Calculated properties

Compound & Space group & Functional & Remark & Magnetic moment [μB per formula unit] \\
\hline
CaCuP2O7 & P21/c & r²SCAN+D4 & in its own antiferromagnetic order & 0.00 \\
cubic FeGe & - & revPBE+D3 & - & 1.03 \\
NaNi2BiF8 & I422 & PBE+U & another spin order may be lower & 4.00 \\
LiYSnTe3 & Imm2 & r²SCAN+rVV10 & - & 0.00 \\
Ba3SnO (barium tin oxide) & P63/mmc & r²SCAN+rVV10 & - & 0.00 \\
Zr3SiO8 & I-42m & DFT-r2SCAN & - & 0.00 \\
CsLuCdS3 (cesium lutetium cadmium sulfide) & R3m & DFT-r2SCAN & - & 0.00 \\
Ta2SiO7 & Cmmm & r²SCAN+rVV10 & - & 0.00 \\
Na3AgS2 & Ibam & rev-vdW-DF2 & - & 0.00 \\
NpP & Fm-3m & DFT-PBEsol & - & 3.58 \\
K2LiP (potassium lithium phosphide) & Cmcm & r²SCAN+rVV10 & - & 0.00 \\
intermetallic LiCu2 & I4/mmm & DFT-r2SCAN & - & 0.00 \\